| Compound | Symmetry | Method | Position of the strongest infrared absorption band [cm-1] | Band strength A of the most intense IR absorption [km/mol] | Total infrared absorption intensity [km/mol] | Maximum polar-mode LO frequency ωLO [cm-1] |
|---|---|---|---|---|---|---|
| scheelite-type NaIO4 | - | DFT (r2SCAN) | 836 | 576 | 1793 | 873 |
| Ag2SiF6 | C2/m, No. 12 | DFT (r2SCAN) | 716 | 590 | 2401 | 794 |
| CuTi2O5 | C2/c, No. 15 | r²SCAN and HSE06 | 428 | 2133 | 12695 | 933 |
| BaTb2NiO5 | Immm | r²SCAN+U and HSE06 | 314 | 1588 | 6424 | 796 |
| 3R-WSe2 | R3m | r²SCAN+rVV10 and r²SCAN | 248 | 25.4 | 29.5 | 309 |
| NbS4 | C2/c, No. 15 | r²SCAN+rVV10 and r²SCAN | 329 | 164 | 265 | 535 |
| LaFeF6 | Fm-3m | r²SCAN+U and HSE06 | 445 | 2687 | 3433 | 599 |
| CsPO2F2 | Pnma, No. 62 | DFT (r2SCAN) | 1310 | 647 | 1852 | 1360 |
| Pt2SeS | P-4m2, No. 115 | DFT (r2SCAN) | 100 | 58.4 | 116 | 428 |
| BaGaSnH | P3m1, No. 156 | DFT (r2SCAN) | 754 | 4523 | 7955 | 1292 |
| RbH3P2O6 | P-1, No. 2 | DFT (r2SCAN) | 1822 | 5375 | 21574 | 2946 |
| Ag3AuTe2 | I4_132, No. 214 | DFT (r2SCAN) | 83 | 316 | 527 | 180 |
| MgHg3Te4 | P-43m | r²SCAN+rVV10 and r²SCAN | 249 | 548 | 1402 | 256 |
| Bi2OSe2 | P4/nmm | r²SCAN+rVV10 and r²SCAN | 81 | 1850 | 5454 | 480 |
| InSe | C2/m | r²SCAN+rVV10 and r²SCAN | 119 | 188 | 378 | 211 |
| Tl2Zn(H2P2O7)2·2H2O | P-1 | DFT (r2SCAN) | 2617 | 8638 | 37256 | 3451 |